HfMo2Pt2Ti3 (I4mm); PET-OMat-S (machine-learned potential); conventional cell volume 262.4 Å³; number of formula units Z 2; volume per atom 16.40 Å³
Cd3Mg2SeTe4 (I-4m2); CAM-B3LYP; volume of the conventional unit cell 661.2 Å³; number of formula units Z 2